First-principles data

At the HSE06 level, Pb4SSeTe2 in Pmmm shows a computed VBM–CBM gap of 0.5 eV.